Calculated properties

Crystal  Space group  Method  Volume of the unit cell [Å³]  Number of atoms in the cell
Nb2TaCO2  Cm, No. 8  TPSS  137.3  12